Simulation summary

compound & space group & theory & unit-cell volume [Å³] & number of formula units Z & volume per atom [Å³] \\
\hline
Ca$_{3}$MoN$_{3}$ & Cmcm, No. 63 & DFT (r2SCAN) & 456.7 & 4 & 16.31 \\